## half-Heusler LiInSn
PBEsol results
unit cell volume (Z = 4): 296.5 Å³
volume per atom: 24.71 Å³

## Rb2KZrSeIF4 (I4mm, No. 107)
r2SCAN results
unit cell volume (Z = 2): 552.2 Å³

## Y2N (R-3m)
rev-vdW-DF2 results
unit cell volume (hexagonal axes): 185.7 Å³
number of formula units Z: 3

## zinc diarsenide (ZnAs2) (I4122, No. 98)
r2SCAN results
unit cell volume (Z = 4): 257.6 Å³

## Ta2NbCrN4 (tantalum niobium chromium nitride) (P3m1, No. 156)
PET-MAD-S 1.6 (machine-learned potential) results
unit cell volume: 97.41 Å³
number of atoms in the cell: 8
volume per atom: 12.18 Å³

## Co4NiSi10 (cobalt nickel silicide) (C2/m, No. 12)
PET-OMat-S (machine-learned potential) results
unit cell volume: 385.2 Å³
number of formula units Z: 2
volume per atom: 12.84 Å³

## Ta5MoC6 (tantalum molybdenum carbide) (P-3m1, No. 164)
PET-MAD-S 1.6 (machine-learned potential) results
unit cell volume (12 atoms): 131.6 Å³

## Y-Sc-Rh-Pb compound Y3Sc3RhPb2 (P-62m, No. 189)
PBEsol results
unit cell volume: 221.5 Å³
number of atoms in the cell: 9

## GaBNSb (P3m1)
PBEsol results
unit cell volume (4 atoms): 60.00 Å³

## LiV2B6 (P6/mmm)
PBE results
unit cell volume: 74.61 Å³
number of formula units Z: 1

## Sr2RuTlO6 (Fm-3m)
r2SCAN results
remark: not the ground state
unit cell volume: 552.9 Å³
number of atoms in the cell: 40

## Mn4Nb2O9 (manganese niobium oxide) (P-3c1, No. 165)
revPBE results
unit cell volume: 360.3 Å³
number of formula units Z: 2

## antimony sulfide bromide (SbSBr) (Pnma, No. 62)
SCAN results
unit cell volume (Z = 4): 334.2 Å³
volume per atom: 27.85 Å³

## ZrSe (zirconium selenide) (Cmcm, No. 63)
r2SCAN results
unit cell volume (Z = 4): 159.8 Å³
volume per atom: 19.97 Å³

## Cd-La-Sn compound CdLaSn (P63/mmc, No. 194)
PBEsol results
unit cell volume: 160.1 Å³
number of formula units Z: 2
volume per atom: 26.69 Å³

## BaCaCdTe3 (barium calcium cadmium telluride) (Cmcm, No. 63)
r2SCAN results
unit cell volume: 843.3 Å³
number of atoms in the cell: 24
volume per atom: 35.14 Å³